Simulation summary

Within DFT (r2SCAN), amorphous Al2O3 covered by crystalline RhW, interfacial oxygen 7 nm⁻² (remark: a learned potential made the glass; this method failed its lab check) is found to have a WF_eff of 5.546 eV.

amorphous ZrO2 covered by crystalline TaW, interfacial oxygen 2 nm⁻² was studied in DFT (r2SCAN) (remark: a learned potential made the glass; this method failed its lab check), where its WF_eff equals 3.784 eV.

Within DFT (r2SCAN), amorphous Al2O3 covered by Tc3Sc (remark: a learned potential made the glass; this method failed a lab check: effective work function on HfO₂) is found to have a WF_eff of 3.84 eV.

Within DFT (r2SCAN), amorphous HfO2 covered by largely disordered Ca3Mo, interfacial oxygen 7 nm⁻² (remark: a learned potential made the glass; this method failed its lab check) is found to have a WF_eff of 3.353 eV.

amorphous Al2O3 covered by crystalline MoTi, interfacial oxygen 7 nm⁻² was studied in DFT (r2SCAN) (remark: a learned potential made the glass; this method failed its lab check), where its WF_eff equals 4.451 eV.

amorphous HfO2 covered by crystalline V3WN4, interfacial oxygen 2 nm⁻² was studied in DFT (r2SCAN) (remark: a learned potential made the glass; this method failed its lab check), where its WF_eff equals 4.496 eV.

Within DFT (r2SCAN), amorphous Al2O3 covered by crystalline Hf3YC4, interfacial oxygen 7 nm⁻² (remark: a learned potential made the glass; this method failed its lab check) is found to have a WF_eff of 4.122 eV.

Within DFT (r2SCAN), amorphous HfSiO4 covered by RuTa (remark: a learned potential made the glass; this method failed a lab check: effective work function on HfO₂) is found to have a WF_eff of 4.269 eV.

amorphous ZrO2 covered by crystalline Pt3Ir, interfacial oxygen 7 nm⁻² was studied in DFT (r2SCAN) (remark: a learned potential made the glass; this method failed its lab check), where its WF_eff equals 6.334 eV.

Within DFT (r2SCAN), crystalline Zr3ScN4 on amorphous Al2O3 with 7 O/nm² between them (remark: a learned potential made the glass; this method failed its lab check) is found to have a WF_eff of 5.220 eV.